Computed values

Compound, Space group, Method, Remark, Total magnetic moment per formula unit [μB]
LaFe2P2, I4/mmm, PBEsol, -, 0.00
Al2Ge2O8Sr, "P-3, No. 147", HSE06, -, 0.00
CdCl2-type I2Ni, -, r2SCAN+rVV10, -, 0.00
CuScSrTe3, "Cmcm, No. 63", r²SCAN, -, 0.00
S5Se3V4, "Cm, No. 8", rVV10, another spin order may be lower, 2.63
V2Cr3Si, Cmcm, r²SCAN, -, 3.85
AuO36Ta11Y4, "P-1, No. 2", r2SCANh, -, 0.00
HgO32Sr23Zr4, "Amm2, No. 38", PBE0, -, 0.00
Ba2O6RuSr, "I4/m, No. 87", LDA, not the ground state, 1.86
Co2Fe2N, "P4/mmm, No. 123", PBEsol, -, 7.96
B2CoNi3, "Fmm2, No. 42", PBE, other calculations of this phase find no net moment, 0.88
F4OTlV, "P21/c, No. 14", r2SCAN+rVV10, -, 0.00